Simulation summary

Within r2SCAN+U, spinel magnesium ferrite is found to have an E_form of -2.1 eV/atom. Experimentally, it has a formation enthalpy of -1427.7 kJ/mol, or -2.1139 eV/atom (298 K). Within LDA, GaPt2La [#194] (remark: doubtful: it includes the strain energy of another functional's geometry) is found to have an E_form of -0.9 eV/atom. Within r²SCAN, Nb3TaAl4O16 [#3] is found to have an E_form of -3.0 eV/atom. Within r²SCAN, RhSrSi [#198] is found to have an E_form of -0.8 eV/atom.